Computed values

According to HSE06+SOC, the junction between AlGaSb (50% Al) and AlSb grown on Al0.5Ga0.5Sb(001) has a conduction-band offset (AlSb minus Al0.5Ga0.5Sb) of 0.0849 eV, a valence-band offset (Al0.5Ga0.5Sb minus AlSb) of 0.226 eV, a theoretical band gap E_g of Al0.5Ga0.5Sb of 1.19 eV and a theoretical band gap E_g of AlSb of 1.50 eV.